When beryllium tungsten nitride (BeW2N4) (#166) is calculated with r²SCAN+rVV10, the conventional cell volume (hexagonal axes) is 203.1 Å³, the number of atoms in the cell is 21 and the volume per atom is 9.670 Å³.

When calcium fluoride (Ca7F12) (#2) is calculated with r²SCAN+rVV10, the volume of the conventional unit cell (19 atoms) is 281.2 Å³ and the volume per atom is 14.80 Å³.

We ran DFT (r2SCAN) on Li2SO4 (#70) and found that its unit cell volume (Z = 8) is 561.0 Å³.

We ran DFT (r2SCAN) on rock salt LuSe and found that its volume of the unit cell is 177.3 Å³ and its number of atoms in the cell is 8.

We ran r²SCAN+rVV10 on tin titanium telluride (Sn2TiTe6) (#12) and found that its unit cell volume is 557.0 Å³ and its number of formula units Z is 2.

We ran SCAN+rVV10 on BaCaSn2O6 (P4/mmm) and found that its unit cell volume is 134.5 Å³, its number of formula units Z is 1 and its volume per atom is 13.45 Å³.

We ran DFT (r2SCAN) on In2Al2As3Sb (#8) and found that its conventional cell volume is 431.3 Å³, its number of atoms in the cell is 16 and its volume per atom is 26.96 Å³.

We ran DFT (r2SCAN) on rubidium gold aluminum telluride (RbAuAl2Te4) (#142) and found that its cell volume (128 atoms) is 4564 Å³ and its volume per atom is 35.66 Å³.

We ran hybrid DFT (HSE06) on BaAg2ZnSn (Imm2) and found that its cell volume (Z = 2) is 254.2 Å³.

We ran DFT (r2SCAN) on Li3Mn4CuP4 (P-42m) and found that its cell volume is 188.3 Å³ and its number of atoms in the cell is 12.

We ran r²SCAN+rVV10 on cesium potassium copper chloride (Cs2KCu2Cl6) (#12) and found that its unit cell volume (Z = 2) is 683.1 Å³ and its volume per atom is 31.05 Å³.

When ScAsS2 (#15) is calculated with DFT (r2SCAN), the volume of the conventional unit cell is 353.6 Å³, the number of formula units Z is 4 and the volume per atom is 22.10 Å³.

When Hf2B2N (#166) is calculated with DFT (r2SCAN), the volume of the conventional unit cell (hexagonal axes, Z = 6) is 317.7 Å³.

We ran DFT (r2SCAN) on barium silver phosphide (BaAgP3) (#19) and found that its cell volume V (Z = 4) is 468.8 Å³.

We ran hybrid DFT (HSE06) on NbFeNiIn intermetallic (#44) and found that its volume of the unit cell (Z = 2) is 120.8 Å³.

When BaZnGaSn2 (I-4m2) is calculated with DFT (r2SCAN), the cell volume V is 269.1 Å³ and the number of formula units Z is 2.